Calculated properties

Calculations on tetragonal AlIn₂P₃ [No. 119] with r2SCAN yield a largest component of the Pockels tensor of 2.03 pm/V, a max. electro-optic FOM (n³r) of 52.3 pm/V and a highest n³r normalized by the relative permittivity in the field direction of 4.58 pm/V.